DFT results

PtAuIn4 (P4/mmm)
functional: r2SCAN
E_hull: 1 meV atom⁻¹
cohesive energy Ec: 3.58 eV per atom
electronic DOS g(EF): 0.33 per eV per atom
γ_bare: 4.74 mJ/(mol K²)
volumetric mass density: 10.39 g cm⁻³
SOC-corrected formation energy: -0.467 eV per atom

MgNi3Si2 (P6/mmm)
functional: r2SCAN
E_hull: 34 meV atom⁻¹
cohesive energy Ec: 4.63 eV per atom
electronic DOS g(EF): 0.55 per eV per atom
γ_bare: 7.74 mJ/(mol K²)
volumetric mass density: 5.56 g cm⁻³

monoclinic scandium iron phosphide ScFeP (P2₁/m)
functional: r2SCAN
E_hull: 73 meV atom⁻¹
cohesive energy Ec: 5.08 eV per atom
electronic DOS g(EF): 0.31 per eV per atom
γ_bare: 2.19 mJ/(mol K²)
volumetric mass density: 5.05 g cm⁻³

tetragonal calcium yttrium sulfide CaY₃S₄ (I4/mmm)
functional: r2SCAN
E_hull: 12 meV atom⁻¹
cohesive energy Ec: 5.59 eV per atom
electronic DOS g(EF): 0.35 per eV per atom
γ_bare: 6.56 mJ/(mol K²)
volumetric mass density: 4.22 g cm⁻³

orthorhombic lanthanum manganese germanide LaMnGe₂ (Cmcm)
functional: r2SCAN
E_hull: 15 meV atom⁻¹
cohesive energy Ec: 4.41 eV per atom
electronic DOS g(EF): 0.37 per eV per atom
γ_bare: 3.48 mJ/(mol K²)
volumetric mass density: 6.62 g cm⁻³

CrRu2Ir5 (Fmm2)
functional: r2SCAN
E_hull: 33 meV atom⁻¹
cohesive energy Ec: 6.58 eV per atom
electronic DOS g(EF): 0.94 per eV per atom
γ_bare: 17.68 mJ/(mol K²)
volumetric mass density: 18.23 g cm⁻³
SOC-corrected formation energy: -0.123 eV per atom

cubic Ti-Au-Al compound TiAu₃Al (Pm-3m)
functional: r2SCAN
E_hull: 83 meV atom⁻¹
cohesive energy Ec: 4.09 eV per atom
electronic DOS g(EF): 0.59 per eV per atom
γ_bare: 6.95 mJ/(mol K²)
volumetric mass density: 12.99 g cm⁻³
SOC-corrected formation energy: -0.408 eV per atom

CaPdSn2 (P21/m)
functional: r2SCAN
E_hull: 40 meV atom⁻¹
cohesive energy Ec: 3.82 eV per atom
electronic DOS g(EF): 0.39 per eV per atom
γ_bare: 3.68 mJ/(mol K²)
volumetric mass density: 6.46 g cm⁻³
SOC-corrected formation energy: -0.643 eV per atom